Calculated properties

Formula & Space group & Method & Remark & c11 [GPa] & c12 [GPa] & c13 [GPa] & c33 [GPa] & c44 [GPa] \\
\hline
Ag8SF6 & R-3 & PET-MAD-S 1.6 (machine-learned potential) & - & 68.77 & 67.22 & 66.93 & 80.47 & -4.66 \\
AlBaSb₂O₈ & P-3m1 & MACE-MPA-0 (machine-learned potential) & doubtful: the cell is unstable against strain in DFT & 148.5 & 81.94 & 31.65 & 91.42 & -11.49 \\